Calculated properties

DFT-r2SCAN gives Zr10RhSnSb4 (I422) a magnetic moment of 0.00 μB per atom.
DFT-r2SCAN predicts that In₃PtIr₂Mg₃ (No. 189) has a cell volume per atom of 17.7 Å³ per atom.
DFT-r2SCAN predicts that PdNb₂Hf (No. 99) has a product of resistivity and electron mean free path along the least favourable axis of 15.7 ×10⁻¹⁶ Ω m².
DFT-r2SCAN predicts that GaLuSr₂Se₅ (No. 36) (elements: metals) has a lowest antisite pair formation energy of 1.30 eV.
GFN1-xTB (tight binding) predicts that Cu₂AgI₄ (No. 82) has a N(E) within ~0.2 eV of EF of 1.158 states/eV per atom, a Voigt–Reuss–Hill shear modulus of 8.66 GPa, an E_Hill of 22.18 GPa, an elastic modulus C11 of 22.88 GPa, an elastic modulus C12 of 12.64 GPa and an elastic modulus C13 of 13.28 GPa.
DFT-r2SCAN predicts that Zn₂Pd₄Ba₃ (No. 12) has a product of resistivity and electron mean free path along the least favourable axis of 34.9 ×10⁻¹⁶ Ω m².
r2SCAN with HSE06 band edges gives Cd-site Tb in CdBiS₂Br (No. 12) (2c site (0, 0, 0.5), most favorable growth conditions for this defect) (remark: further charges may be stable) a charge-state +1 formation energy (EF at the VB maximum) of -1.60 eV and a charge-state 0 formation energy (EF at the VB maximum) of 0.98 eV.
r2SCAN + SOC predicts that ZnThAsN (No. 166) has a spin splitting of the valence band of 0.00 meV, a spin-splitting parameter α of the valence band of 0.00 eV Å, a conduction-electron spin splitting of 0.00 meV and a spin-splitting strength α in the conduction band of 0.00 eV Å.
DFT-r2SCAN gives FeMgRb₂H₆ (No. 164) an rms vibrational amplitude of hydrogen in the c direction at 298 K of 0.159 Å and an rms vibrational amplitude of hydrogen in a direction perpendicular to c at 298 K of 0.183 Å.
DFT-r2SCAN gives As-site Ge in Ga₂In₂N₃As (No. 156) (on 1 of 4 sublattice sites) a N(E) within ~0.4 eV of EF of 0.083 states/eV per atom.
r2SCAN+rVV10 predicts that monolayer BiOCl on TaSe2 has a work per unit area to rigidly separate the interface of 0.228 J m⁻², an interlayer spacing at the contact of 3.296 Å and a contact work function of 5.593 eV.
r2SCAN+rVV10 with HSE06 band edges predicts that Cd-site Er in CdAg₂GeTeSe₃ (No. 8) (in the growth environment that most promotes this defect) has an energy of defect formation with the Fermi level at the gap centre of 1.32 eV.
PET-MAD-S 1.6 (machine-learned potential) gives Ir₁₀VNb (No. 12) a Voigt–Reuss–Hill shear modulus of 194.2 GPa, an E_Hill of 472.1 GPa, a Voigt-Reuss-Hill Poisson ratio ν_VRH of 0.216, a longitudinal sound velocity vl (polycrystalline) of 5.187 km/s, a polycrystalline transverse sound velocity of 3.123 km/s and a Debye temperature from elastic wave velocities of 423.0 K.
r2SCAN+rVV10 predicts that CdK₄As₂ (No. 166) has an average on-site force constant of K of 25 N/m, an average on-site force constant of Cd of 104 N/m and an average on-site force constant of As of 77 N/m.
DFT-r2SCAN predicts that AgHf₂ (No. 139) has an unscreened plasma frequency of 3.7 eV, a ⟨v_F²⟩^(1/2) of 0.53 ×10⁶ m/s, a logarithmic average phonon frequency ω_log of 10 meV, a ħω̄_2 of 12 meV, a product λ⟨ω²⟩ of electron-phonon coupling strength and mean-square phonon energy of 31 meV² and a phonon energy at which the cumulative electron-phonon coupling λ(ω) reaches half its total of 11 meV.
RPBE gives ordered RuGa₀.₅Al₀.₅ (110) (No. 225) a ΔE_CO* (RPBE) of -1.91 eV.